Calculated properties

GdAsO (Imm2) by r²SCAN => bulk modulus 92 GPa
Nb2ZnBa3O9 (P-3m1, No. 164), Al incorporated on the Zn sublattice, in the growth that favours it most by r²SCAN with HSE06 band edges (remark: further charges may be stable) => formation energy with Fermi level at valence band top (charge +1) -3.45 eV